Simulation summary

compound & method & remark & WF_eff [eV] \\
\hline
LuSn on amorphous ZrO2 & r²SCAN & a learned potential made the glass; this method failed a lab check: effective work function on HfO₂ & 3.59 \\
Pb on amorphous ZrO2 & r²SCAN & a learned potential made the glass; this method failed a lab check: effective work function on HfO₂ & 4.13 \\